First-principles data

Within r2SCAN with HSE06 band edges, a La atom occupying a Ba lattice site in NiAs-type BaO (remark: further charges may be stable) is found to have a (+1/0) thermodynamic transition level above the valence band edge of 3.79 eV and a (+1/0) thermodynamic transition level below the conduction band edge of 0.02 eV. Ca3IrO6 [R-3] was studied in r²SCAN, where its Curie temp. equals 43 K, its magnetic transition temperature (MFA) equals 64 K, its paramagnetic Curie–Weiss temperature equals -112 K and its magnon band width equals 13 meV. Within r²SCAN, Ca4Ag3Si (calcium silver silicide) [R-3m] is found to have a lightness (L*) of 80, a redness (a*) of 6, a CIELAB yellow-blue coordinate b* of 18 and a chroma C* of 19. intermetallic Sr2LaMg [P4mm] was studied in r²SCAN, where its cell volume per atom equals 43 Å3/atom. Mobile electrons in zircon-type TaBO4 was studied in HSE06 with spin–orbit coupling, where its 900 K Seebeck coefficient when doped to 1e+18 carriers per cubic centimeter equals -867 uV/K, its 900 K Seebeck coefficient when doped to 1e+19 carriers per cubic centimeter equals -669 uV/K, its 900 K Seebeck coefficient when doped to 1e+20 carriers per cubic centimeter equals -470 uV/K and its 900 K Seebeck coefficient when doped to 1e+21 carriers per cubic centimeter equals -270 uV/K. Within r²SCAN, intermetallic Ti2IrPd5 [Pbam] is found to have a mean Ti Bader volume of 9.3 Å³, a mean Ir Bader volume of 18.3 Å³ and a mean Pd Bader volume of 16.1 Å³. Na2PdH2 (sodium palladium hydride) [I4/mmm] was studied in r²SCAN, where its palladium 4d density of states at the Fermi energy per eV per palladium atom equals 0.086 and its hydrogen 1s density of states at the Fermi energy per eV per hydrogen atom equals 0.022. Within r2SCAN+rVV10, CaAgSb [P63mc] (at 300 K) is found to have a frequency at 50% cumulative lattice thermal conductivity of 39 1/cm and a frequency at 90% cumulative lattice thermal conductivity of 165 1/cm. Within HSE06, the (0001) face of CaMn(CO3)2 [R-3] (top layer half a plane of Mn, then CO3, from the bulk band edges) is found to have a surface electron affinity (EA) of 0.4 eV. Within r²SCAN, intermetallic Hf3Ni2PtZn3 [P-62m] is found to have an interband ε2 at 3 eV of 14 and an interband ε2 at 5 eV of 7.6. ordered InSb0.5As0.5 [I-42d] was studied in r2SCAN+rVV10, where its mean In Bader volume equals 25.4 Å³, its mean Sb Bader volume equals 40.7 Å³ and its mean As Bader volume equals 33.4 Å³. A F atom occupying an O lattice site in LaGaOS2 [Pbcm] (in the growth that favours it most) was studied in r2SCAN with HSE06 band edges, where its formation energy at the VBM for charge state -1 equals 4.64 eV.